{"formula": "AcNaK2Br6", "sg": "P21/c, #14", "xc": "r²SCAN+rVV10", "3p-projected electron count per K site in the occupied bands": 6.0, "band center ε_3p − E_VBM of occupied K states [eV]": -11.56, "6d-projected electron count per Ac site in the occupied bands": 1.7, "5f-projected electron count per Ac site in the occupied bands": 0.4, "band center ε_5f − E_VBM of occupied Ac states [eV]": -0.56, "4p-projected electron count per Br site in the occupied bands": 5.5}
{"formula": "CuN2AsF6", "sg": "P212121, #19", "xc": "r²SCAN+rVV10", "shear modulus of elasticity [GPa]": 6, "Young's modulus [GPa]": 16}
{"formula": "In4Se3S", "sg": "Cm, #8", "xc": "PET-OMAD-S+D3(BJ) (machine-learned potential)", "frequency of the lowest Γ-point optical mode (negative values denote imaginary frequencies) [cm-1]": 39.49}
{"formula": "AlInSb2", "sg": "I-42d, #122", "case": "point defect V(Sb), in the growth that favours it most", "xc": "r²SCAN+rVV10 with HSE06 band edges", "remark": "further charges may be stable", "formation energy in the -3 charge state with the Fermi level at the valence band maximum [eV]": 5.29}
{"formula": "CaB4O7", "sg": "Pmn21", "case": "(100) surface, ending in CaO over B and, on the other side, ending in B over 2 O", "xc": "r²SCAN", "surface energy γ̄ (mean of top and bottom surfaces) [J/m2]": 1.34, "offset of occupied surface levels above the VB edge [eV]": 0.49, "onset of empty surface states below the bulk CB edge [eV]": 2.17, "mean tensile surface stress averaged over in-plane directions [N/m]": -0.3}
{"formula": "ZrCaSi2O7", "sg": "C2, #5", "case": "point defect Ge(Si), 1 in 6", "xc": "r²SCAN+rVV10", "remark": "doubtful: it includes the strain energy of another functional's geometry", "ΔE_sub [eV]": 3.75}
{"formula": "La2Pd2Si", "sg": "C2/c", "xc": "r²SCAN", "3p-projected electron count per Si site in the occupied bands": 3.0, "occupied Si 3p band center relative to the Fermi level [eV]": -2.52}
{"formula": "VMnAs2", "sg": "P-3m1", "xc": "r²SCAN", "magnetic moment per atom [μB/atom]": 1.08}
{"formula": "NiSr2F7", "sg": "P21/c, #14", "xc": "HSE06", "calculated direct gap Eg^dir [eV]": 3.30}
{"formula": "Ga2TeS4", "sg": "I4/m", "case": "Ga vacancy, in the growth that favours it most", "xc": "r²SCAN+rVV10 with HSE06 band edges", "remark": "further charges may be stable", "formation energy in the +2 charge state with the Fermi level at the valence band maximum [eV]": 1.92, "formation energy in the 0 charge state with the Fermi level at the valence band maximum [eV]": 2.19, "formation energy in the -1 charge state with the Fermi level at the valence band maximum [eV]": 2.50, "formation energy in the -2 charge state with the Fermi level at the valence band maximum [eV]": 2.98, "formation energy in the -3 charge state with the Fermi level at the valence band maximum [eV]": 3.81}
{"formula": "SrAuSn3", "sg": "I4mm", "xc": "r²SCAN", "ρ_calc [g/cm3]": 7.66, "energy above the convex hull of competing phases [meV atom⁻¹]": 46, "E_coh per atom [eV/atom]": 3.44, "electronic density of states at the Fermi level N(EF) [per eV per atom]": 0.27}
{"formula": "Sn5RhLa", "sg": "P4/mmm, #123", "xc": "r²SCAN", "formation energy from the elements [eV/atom]": -0.44}
{"formula": "ErFeO3", "sg": "Pnma", "case": "at 600 K", "xc": "r²SCAN+U", "50% quantile of the κL-weighted phonon frequency distribution [cm-1]": 61, "90% quantile of the κL-weighted phonon frequency distribution [cm-1]": 284}
{"formula": "Ta2CoRa3O9", "sg": "P-3m1, #164", "xc": "r²SCAN+U shifted to the HSE06 gap", "refractive index n (λ → ∞)": 2.09, "ε_inf": 4.36, "index of refraction n for 589 nm light": 2.13, "birefringence in the long-wavelength limit": 0.014, "Δn(589 nm)": 0.015, "Abbe's number": 35}
{"formula": "RuCaF6", "sg": "R-3, #148", "xc": "r²SCAN", "opposite-spin valence band edge below the VBM [eV]": 0.73, "CBM offset between the two spin channels [eV]": 1.81}
{"formula": "BeCN2", "sg": "I-4m2, #119", "case": "point defect V(Be)", "xc": "r²SCAN with HSE06 band edges", "remark": "further charges may be stable", "unpaired-electron count n_unp at a net charge of -1": 1, "unpaired-electron count n_unp at a net charge of -2": 0.00}
{"formula": "AlSiSe", "sg": "R-3m", "xc": "r²SCAN+rVV10", "ρ_calc [g/cm3]": 3.17, "energy above the convex hull of competing phases [meV atom⁻¹]": -18, "E_coh per atom [eV/atom]": 4.33}
{"formula": "AmTeO5", "sg": "P-1, #2", "xc": "r²SCAN", "electron DOS effective mass [m0]": 15, "effective density of states in the conduction band at 300 K [cm⁻³]": 1.4e+21, "separation between the lowest conduction band and the next one of the same spin [eV]": 0.07, "effective mass of a hole (m*h) [m0]": 7.6, "m*_DOS,h [m0]": 9.0, "VB effective density of states at 300 K [cm⁻³]": 6.8e+20}
{"formula": "B20 RuGe", "sg": "P213", "xc": "r²SCAN", "ρ_calc [g/cm3]": 10.08, "energy above the convex hull of competing phases [meV atom⁻¹]": 8, "E_coh per atom [eV/atom]": 5.34}
{"formula": "Sr2NdTaO6", "sg": "P21/c", "case": "Li on Sr's site", "xc": "r²SCAN with HSE06 band edges", "unpaired-electron count n_unp at a net charge of +1": 0.00, "unpaired-electron count n_unp at a net charge of 0": 1, "unpaired-electron count n_unp at a net charge of -1": 0.00}
{"formula": "FeTaB", "sg": "P-62m, #189", "xc": "r²SCAN", "principal component of the electric field gradient at the tantalum site [×10²¹ V/m²]": 3.28, "quadrupole asymmetry parameter for tantalum": 0.19, "abs(CQ) for Ta [MHz]": 252, "highest-frequency Ta NQR line [MHz]": 53.7, "principal component of the electric field gradient at the iron site [×10²¹ V/m²]": -1.59, "quadrupole asymmetry parameter for iron": 0.20}
{"formula": "Ni8P", "sg": "I4/mmm, #139", "xc": "r²SCAN", "shear modulus of elasticity [GPa]": 85.8, "Young's modulus [GPa]": 228, "ν": 0.33, "ρ_calc [g/cm3]": 8.87, "bulk modulus [GPa]": 219, "universal anisotropy": 1.2}
{"formula": "In2Mg2Ba", "sg": "I4/mmm, #139", "xc": "r²SCAN", "ε1 at 633 nm": -6.7, "Im(ε) at 633 nm": 20}
{"formula": "Cu4Pt5Co", "sg": "P4/mmm, #123", "xc": "PBEsol", "DOS within ~0.2 eV of EF [states/eV per atom]": 0.890, "spin polarisation in the vicinity of the Fermi level [%]": -19.30, "modulus of rigidity (Hill average) [GPa]": 82.91, "VRH Young's modulus [GPa]": 222.2, "second-order elastic constant C11 [GPa]": 380.1, "second-order elastic constant C12 [GPa]": 140.1}